First-principles data

* NaGaSn7 (space group P-43m): r²SCAN+rVV10 volume of the conventional unit cell (9 atoms) 278.8 Å³
* SrAuP (space group P-6m2, #187): MACE-MPA-0 (machine-learned potential) unit cell volume 211.0 Å³, number of formula units Z 3
* Ta2SiB2 (space group Pmmn, #59): r²SCAN+rVV10 volume of the conventional unit cell (Z = 2) 113.9 Å³
* Cd5Cu (space group Pmmm, #47): r2SCAN volume of the conventional unit cell (Z = 1) 118.0 Å³
* BaSr2CaS4 (space group Cmmm, #65): SevenNet-l3i5 (machine-learned potential) cell volume V 449.4 Å³, number of formula units Z 2
* 6H-perovskite Ba3ZnSb2O9: PBE unit cell volume 446.1 Å³, number of atoms in the cell 30, volume per atom 14.87 Å³
* Fe2CoSn (space group Cmcm, #63): r2SCAN unit-cell volume (16 atoms) 225.4 Å³, volume per atom 14.09 Å³
* AlTe (space group P63/mmc): PET-OMat-S (machine-learned potential) cell volume 202.7 Å³, number of atoms in the cell 8
* PtPdCo4 (space group F-43m): PET-OMat-S (machine-learned potential) unit cell volume (Z = 4) 301.3 Å³
* Cu4BeZn3 (space group P4/mmm, #123): r2SCAN unit cell volume 93.68 Å³, number of formula units Z 1
* FeCo2B (space group Pnma): r2SCAN conventional cell volume (16 atoms) 152.2 Å³
* YSc4N5 (space group R-3m, #166): PBE unit cell volume (hexagonal axes) 365.1 Å³, number of atoms in the cell 30, volume per atom 12.17 Å³
* GeHf2N4 (space group P21/m): LDA volume of the conventional unit cell (Z = 2) 198.7 Å³
* hexagonal Ta2N (space group P-31m, #162): PET-OMat-S (machine-learned potential) volume of the conventional unit cell 121.4 Å³, number of formula units Z 3
* Cs3RbCu4(SO4)8 (space group P-1, #2): r²SCAN+U conventional cell volume 701.8 Å³, number of formula units Z 1, volume per atom 14.62 Å³
* PtNiAl2 (space group Pmmm, #47): MACE-MPA-0 (machine-learned potential) cell volume V 53.06 Å³, number of formula units Z 1
* Zn3CoTe4O12 (space group P-1, #2): MACE-MPA-0 (machine-learned potential) unit-cell volume (Z = 1) 253.1 Å³, volume per atom 12.66 Å³
* Ta3Nb2Re (space group Cmmm, #65): r2SCAN volume of the conventional unit cell (24 atoms) 415.0 Å³
* Ca3Sn5 (space group P-62m, #189): r2SCAN unit cell volume (8 atoms) 232.8 Å³
* LiClO2 (space group P42/ncm): r²SCAN+rVV10 unit cell volume 218.6 Å³, number of atoms in the cell 16
* NaOH (space group Pbcm, #57): PBEsol unit cell volume (Z = 4) 115.3 Å³
* CaLa3Y3 (space group P-1, #2): r2SCAN unit cell volume 515.3 Å³, number of atoms in the cell 14, volume per atom 36.81 Å³
* Rh3O4F (space group Cm): r2SCAN volume of the unit cell (Z = 2) 191.8 Å³, volume per atom 11.99 Å³
* HfTiSi4 (space group C2/m): PBEsol cell volume V (12 atoms) 177.7 Å³
* TaAl5 (space group P6_322, #182): r2SCAN cell volume (12 atoms) 191.3 Å³, volume per atom 15.94 Å³
* GaAl2P2As (space group P3m1): TPSS unit cell volume 129.0 Å³, number of formula units Z 1, volume per atom 21.50 Å³
* NdCu4Si2 (space group Cmmm, #65): r2SCAN unit cell volume 210.3 Å³, number of formula units Z 2
* MgBe2Cl6 (space group C2/m, #12): r²SCAN+rVV10 volume of the unit cell 361.4 Å³, number of atoms in the cell 18, volume per atom 20.08 Å³
* anti-NiAs-type NbN: PET-OMat-S (machine-learned potential) unit cell volume 43.72 Å³, number of formula units Z 2
* Sr2Au3Sn (space group Pmm2, #25): r2SCAN volume of the conventional unit cell (Z = 1) 157.7 Å³, volume per atom 26.28 Å³
* Ni5Ge3 (space group C2/c, #15): TPSS unit cell volume 388.3 Å³, number of formula units Z 4
* Nb5Ge3 (space group P6_3/mcm, #193): r2SCAN volume of the unit cell (16 atoms) 270.7 Å³, volume per atom 16.92 Å³